Simulation summary

formula	space group	theory	result
Hf4S8Sr	R-3m, no. 166	DFT-r2SCAN	states at Fermi level with spin-orbit coupling 0.32 per eV per atom
NiRh6Al5	Cmmm	DFT-r2SCAN	log moment slope with log volume 0.92; hydrostatic bulk modulus 214 GPa